r2SCAN predicts that cubic Pt<sub>5</sub>AuS<sub>8</sub> (F-43m) has a density ρ of 9.17 g/cm^3, an E<sub>coh</sub> per atom of 4.29 eV atom⁻¹ and a N(E<sub>F</sub>) of 0.408 per eV per atom. r2SCAN gives hexagonal Tl<sub>2</sub>Se<sub>3</sub> (P6<sub>1</sub>) a density ρ of 6.81 g/cm^3, a decomposition energy ΔE<sub>d</sub> (compound minus competing phases) of 84 meV atom⁻¹ and an E<sub>coh</sub> per atom of 2.57 eV atom⁻¹. r2SCAN+rVV10 gives amorphous Ge12Si8Te80 (remark: a learned potential made the glass) a density ρ of 5.32 g/cm^3. r2SCAN predicts that rhombohedral Fe<sub>5</sub>Co<sub>3</sub>Ni<sub>2</sub> (R-3m) has a density ρ of 8.32 g/cm^3, a decomposition energy ΔE<sub>d</sub> (compound minus competing phases) of 73 meV atom⁻¹, an E<sub>coh</sub> per atom of 4.79 eV atom⁻¹ and a N(E<sub>F</sub>) of 1.21 per eV per atom. r2SCAN predicts that cubic CrNb (Pm-3m) has a density ρ of 8.207 g/cm^3, a mean NN distance of 2.670 Å, a lattice parameter a of 3.083 Å and an average distance from the Cr site to its 8 nearest neighbors of 2.670 Å. r2SCAN+rVV10 gives tetragonal Ba<sub>2</sub>SeF<sub>2</sub> (I4/mmm) a density ρ of 5.42 g/cm^3, a decomposition energy ΔE<sub>d</sub> (compound minus competing phases) of 15 meV atom⁻¹ and an E<sub>coh</sub> per atom of 5.26 eV atom⁻¹. r2SCAN+rVV10 predicts that Se<sub>66.67</sub>Ge<sub>33.33</sub> glass (remark: a learned potential made the glass) has a density ρ of 4.14 g/cm^3. r2SCAN predicts that ScRuGe (P-62m) has a density ρ of 7.52 g/cm^3, a decomposition energy ΔE<sub>d</sub> (compound minus competing phases) of -119 meV atom⁻¹, an E<sub>coh</sub> per atom of 5.58 eV atom⁻¹ and a N(E<sub>F</sub>) of 0.28 per eV per atom. r2SCAN predicts that orthorhombic Mo<sub>2</sub>PdCu (Pmm2) has a density ρ of 10.46 g/cm^3, a decomposition energy ΔE<sub>d</sub> (compound minus competing phases) of 194 meV atom⁻¹, an E<sub>coh</sub> per atom of 4.68 eV atom⁻¹ and a N(E<sub>F</sub>) of 0.59 per eV per atom. r2SCAN gives TiSiO4 (I41/amd) a density ρ of 3.989 g/cm^3, a mean NN distance of 1.679 Å, a lattice parameter a of 6.279 Å, a lattice parameter c of 5.911 Å and an average distance from Ti to its 8 nearest neighbors of 2.100 Å. r2SCAN+rVV10 predicts that amorphous Sb18In12Ge11Te59 (remark: a learned potential made the glass) has a density ρ of 5.760 g/cm^3, a Young modulus of 24.440 GPa, a mean coordination number of 2.957, a bond length (mean) of 2.848 Å and a per-atom formation energy of -0.078 eV atom⁻¹. r2SCAN+rVV10 predicts that Ge<sub>44</sub>Te<sub>24</sub>Se<sub>32</sub> glass (at.%) (remark: a learned potential made the glass) has a density ρ of 5.038 g/cm^3, a Young modulus of 25.659 GPa, a mean coordination number of 2.880, a bond length (mean) of 2.564 Å and a per-atom formation energy of -0.063 eV atom⁻¹.